{"compound": "TiW", "space_group": "P21/m", "method": "r2SCAN meta-GGA", "optical dielectric constant (real part, 633 nm)": -0.15, "absorptive part ε2 of the complex permittivity for 633 nm light": 18}
{"compound": "pyrite-type RuO2", "method": "r2SCAN meta-GGA", "optical dielectric constant (real part, 633 nm)": -5.5, "absorptive part ε2 of the complex permittivity for 633 nm light": 8.2}
{"compound": "Zr3Ti3GeSi2", "space_group": "P-62m", "method": "r2SCAN meta-GGA", "optical dielectric constant (real part, 633 nm)": -5.5, "absorptive part ε2 of the complex permittivity for 633 nm light": 18}
{"compound": "Mg3Pd12Ag", "space_group": "P4/mmm", "method": "r2SCAN meta-GGA", "optical dielectric constant (real part, 633 nm)": -8.5, "absorptive part ε2 of the complex permittivity for 633 nm light": 16}